{"compound": "BaMnMo2O8", "space_group": "R-3", "method": "r2SCAN+U", "absolute value of the nuclear quadrupole coupling constant of manganese [MHz]": 1.45, "position of the highest-frequency peak in the manganese NQR spectrum [MHz]": 0.436, "Mo-site Vzz [×10²¹ V/m²]": 10.3, "EFG asymmetry parameter η at the Mo site": 0.00, "absolute value of the nuclear quadrupole coupling constant of molybdenum [MHz]": 5.46, "position of the highest-frequency peak in the molybdenum NQR spectrum [MHz]": 1.64}
{"compound": "AlHfMn4", "space_group": "F-43m", "method": "r²SCAN", "absolute value of the nuclear quadrupole coupling constant of manganese [MHz]": 32.5, "position of the highest-frequency peak in the manganese NQR spectrum [MHz]": 9.17, "Al-site Vzz [×10²¹ V/m²]": -0.29, "EFG asymmetry parameter η at the Al site": 0.00, "absolute value of the nuclear quadrupole coupling constant of aluminum [MHz]": 1.03, "position of the highest-frequency peak in the aluminum NQR spectrum [MHz]": 0.309}
{"compound": "HfO6SrTe", "space_group": "P-31c", "method": "r²SCAN", "absolute value of the nuclear quadrupole coupling constant of oxygen [MHz]": 6.18, "position of the highest-frequency peak in the oxygen NQR spectrum [MHz]": 1.84}
{"compound": "Br5I2Mg2Rb3", "space_group": "I4/mmm", "method": "r2SCAN+rVV10", "absolute value of the nuclear quadrupole coupling constant of iodine [MHz]": 262, "position of the highest-frequency peak in the iodine NQR spectrum [MHz]": 78.6}
{"compound": "Na2B2S7", "space_group": "C2/c", "method": "r²SCAN", "absolute value of the nuclear quadrupole coupling constant of boron [MHz]": 0.133, "position of the highest-frequency peak in the boron NQR spectrum [MHz]": 0.076}
{"compound": "Ga3Sb3Y10", "space_group": "P-62m", "method": "r²SCAN", "absolute value of the nuclear quadrupole coupling constant of antimony [MHz]": 131, "position of the highest-frequency peak in the antimony NQR spectrum [MHz]": 38.4}
{"compound": "Ba2SrAs4", "space_group": "Fdd2", "method": "r2SCAN+rVV10", "absolute value of the nuclear quadrupole coupling constant of strontium [MHz]": 42.4, "position of the highest-frequency peak in the strontium NQR spectrum [MHz]": 6.91}
{"compound": "BaCu(PO4)F", "space_group": "P212121", "method": "r²SCAN", "absolute value of the nuclear quadrupole coupling constant of copper [MHz]": 95.6, "position of the highest-frequency peak in the copper NQR spectrum [MHz]": 47.9, "P-site Vzz [×10²¹ V/m²]": -1.30, "EFG asymmetry parameter η at the P site": 0.39, "F-site Vzz [×10²¹ V/m²]": 7.31, "EFG asymmetry parameter η at the F site": 0.40}
{"compound": "Ag2CaZn2", "space_group": "I4/mmm", "method": "r²SCAN", "absolute value of the nuclear quadrupole coupling constant of zinc [MHz]": 7.61, "position of the highest-frequency peak in the zinc NQR spectrum [MHz]": 2.28}
{"compound": "Mg2RuZn3", "space_group": "R-3m", "method": "r²SCAN", "absolute value of the nuclear quadrupole coupling constant of ruthenium [MHz]": 48.9, "position of the highest-frequency peak in the ruthenium NQR spectrum [MHz]": 14.7, "Zn-site Vzz [×10²¹ V/m²]": -11.0, "EFG asymmetry parameter η at the Zn site": 0.04, "absolute value of the nuclear quadrupole coupling constant of zinc [MHz]": 32.6, "position of the highest-frequency peak in the zinc NQR spectrum [MHz]": 9.77}
{"compound": "Cs2MnNpO6", "space_group": "I4/mmm", "method": "r2SCAN+U", "absolute value of the nuclear quadrupole coupling constant of manganese [MHz]": 85.9, "position of the highest-frequency peak in the manganese NQR spectrum [MHz]": 25.8}
{"compound": "CuMgSbSe3", "space_group": "P21/m", "method": "r²SCAN", "absolute value of the nuclear quadrupole coupling constant of magnesium [MHz]": 11.5, "position of the highest-frequency peak in the magnesium NQR spectrum [MHz]": 3.43, "Sb-site Vzz [×10²¹ V/m²]": -15.5, "EFG asymmetry parameter η at the Sb site": 0.23, "absolute value of the nuclear quadrupole coupling constant of antimony [MHz]": 203, "position of the highest-frequency peak in the antimony NQR spectrum [MHz]": 60.4}
{"compound": "InNdZn", "space_group": "P63/mmc", "method": "r²SCAN", "absolute value of the nuclear quadrupole coupling constant of indium [MHz]": 122, "position of the highest-frequency peak in the indium NQR spectrum [MHz]": 20.4}
{"compound": "HfMnN3Sr", "space_group": "P21/m", "method": "r²SCAN", "absolute value of the nuclear quadrupole coupling constant of manganese [MHz]": 51.5, "position of the highest-frequency peak in the manganese NQR spectrum [MHz]": 15.4, "Hf-site Vzz [×10²¹ V/m²]": 17.5, "EFG asymmetry parameter η at the Hf site": 0.02, "absolute value of the nuclear quadrupole coupling constant of hafnium [MHz]": 1423, "position of the highest-frequency peak in the hafnium NQR spectrum [MHz]": 305}
{"compound": "BaCoF5", "space_group": "P212121", "method": "r2SCAN+U", "absolute value of the nuclear quadrupole coupling constant of cobalt [MHz]": 184, "position of the highest-frequency peak in the cobalt NQR spectrum [MHz]": 39.4}
{"compound": "ScZn6Zr", "space_group": "Amm2", "method": "r²SCAN", "absolute value of the nuclear quadrupole coupling constant of zirconium [MHz]": 22.5, "position of the highest-frequency peak in the zirconium NQR spectrum [MHz]": 6.75}
{"compound": "NbRu4Sn3", "space_group": "I4/mmm", "method": "r²SCAN", "absolute value of the nuclear quadrupole coupling constant of ruthenium [MHz]": 18.4, "position of the highest-frequency peak in the ruthenium NQR spectrum [MHz]": 5.50}
{"compound": "La2ScZn", "space_group": "Imm2", "method": "r²SCAN", "absolute value of the nuclear quadrupole coupling constant of zinc [MHz]": 3.00, "position of the highest-frequency peak in the zinc NQR spectrum [MHz]": 0.896}
{"compound": "CoHfO6Sr2", "space_group": "P4/mmm", "method": "r2SCAN+U", "absolute value of the nuclear quadrupole coupling constant of cobalt [MHz]": 96.5, "position of the highest-frequency peak in the cobalt NQR spectrum [MHz]": 20.7, "Hf-site Vzz [×10²¹ V/m²]": 28.0, "EFG asymmetry parameter η at the Hf site": 0.00, "absolute value of the nuclear quadrupole coupling constant of hafnium [MHz]": 2282, "position of the highest-frequency peak in the hafnium NQR spectrum [MHz]": 489}
{"compound": "IO6RbSn", "space_group": "P6322", "method": "r²SCAN", "absolute value of the nuclear quadrupole coupling constant of oxygen [MHz]": 8.62, "position of the highest-frequency peak in the oxygen NQR spectrum [MHz]": 2.47}
{"compound": "Br5Cs2IPa", "space_group": "I4mm", "method": "r2SCAN+rVV10", "absolute value of the nuclear quadrupole coupling constant of iodine [MHz]": 118, "position of the highest-frequency peak in the iodine NQR spectrum [MHz]": 35.4}
{"compound": "P3PdSr2Zn2", "space_group": "P63/mmc", "method": "r²SCAN", "absolute value of the nuclear quadrupole coupling constant of zinc [MHz]": 2.07, "position of the highest-frequency peak in the zinc NQR spectrum [MHz]": 0.622}
{"compound": "KLiV2O6", "space_group": "C2/c", "method": "r²SCAN", "absolute value of the nuclear quadrupole coupling constant of lithium [MHz]": 0.098, "position of the highest-frequency peak in the lithium NQR spectrum [MHz]": 0.050, "V-site Vzz [×10²¹ V/m²]": -3.57, "EFG asymmetry parameter η at the V site": 0.14, "absolute value of the nuclear quadrupole coupling constant of vanadium [MHz]": 4.49, "position of the highest-frequency peak in the vanadium NQR spectrum [MHz]": 0.961}
{"compound": "CrV", "space_group": "Imma", "method": "r²SCAN", "absolute value of the nuclear quadrupole coupling constant of chromium [MHz]": 1.51, "position of the highest-frequency peak in the chromium NQR spectrum [MHz]": 0.802}
{"compound": "CaPd2AsP", "space_group": "I4/mmm", "method": "r²SCAN", "absolute value of the nuclear quadrupole coupling constant of arsenic [MHz]": 91.7, "position of the highest-frequency peak in the arsenic NQR spectrum [MHz]": 45.8, "P-site Vzz [×10²¹ V/m²]": 1.43, "EFG asymmetry parameter η at the P site": 0.00}
{"compound": "NbNiRh2", "space_group": "P4/mmm", "method": "r²SCAN", "absolute value of the nuclear quadrupole coupling constant of nickel [MHz]": 5.11, "position of the highest-frequency peak in the nickel NQR spectrum [MHz]": 2.56, "Rh-site Vzz [×10²¹ V/m²]": -5.21, "EFG asymmetry parameter η at the Rh site": 0.92}
{"compound": "BiGaIr2Nb2", "space_group": "I-42d", "method": "r²SCAN", "absolute value of the nuclear quadrupole coupling constant of gallium [MHz]": 3.66, "position of the highest-frequency peak in the gallium NQR spectrum [MHz]": 1.83, "Bi-site Vzz [×10²¹ V/m²]": 3.87, "EFG asymmetry parameter η at the Bi site": 0.00, "absolute value of the nuclear quadrupole coupling constant of bismuth [MHz]": 39.5, "position of the highest-frequency peak in the bismuth NQR spectrum [MHz]": 6.58}
{"compound": "Al3Sc2Zn", "space_group": "P63/mmc", "method": "r²SCAN", "absolute value of the nuclear quadrupole coupling constant of zinc [MHz]": 5.64, "position of the highest-frequency peak in the zinc NQR spectrum [MHz]": 1.69, "Al-site Vzz [×10²¹ V/m²]": 0.74, "EFG asymmetry parameter η at the Al site": 0.98, "absolute value of the nuclear quadrupole coupling constant of aluminum [MHz]": 2.61, "position of the highest-frequency peak in the aluminum NQR spectrum [MHz]": 0.694}
{"compound": "SmNi2As2", "space_group": "I4/mmm", "method": "r²SCAN", "absolute value of the nuclear quadrupole coupling constant of arsenic [MHz]": 116, "position of the highest-frequency peak in the arsenic NQR spectrum [MHz]": 57.8}
{"compound": "KPaOS2", "space_group": "P4/mmm", "method": "r²SCAN", "absolute value of the nuclear quadrupole coupling constant of sulfur [MHz]": 4.22, "position of the highest-frequency peak in the sulfur NQR spectrum [MHz]": 2.14}
{"compound": "ScCo3B2", "space_group": "P6/mmm", "method": "r²SCAN", "absolute value of the nuclear quadrupole coupling constant of cobalt [MHz]": 43.9, "position of the highest-frequency peak in the cobalt NQR spectrum [MHz]": 9.26, "B-site Vzz [×10²¹ V/m²]": -0.35, "EFG asymmetry parameter η at the B site": 0.10, "absolute value of the nuclear quadrupole coupling constant of boron [MHz]": 0.347, "position of the highest-frequency peak in the boron NQR spectrum [MHz]": 0.174}
{"compound": "AsBiMg2Rb2", "space_group": "P4mm", "method": "r2SCAN+rVV10", "absolute value of the nuclear quadrupole coupling constant of bismuth [MHz]": 163, "position of the highest-frequency peak in the bismuth NQR spectrum [MHz]": 27.1, "As-site Vzz [×10²¹ V/m²]": -2.04, "EFG asymmetry parameter η at the As site": 0.00, "absolute value of the nuclear quadrupole coupling constant of arsenic [MHz]": 15.3, "position of the highest-frequency peak in the arsenic NQR spectrum [MHz]": 7.66}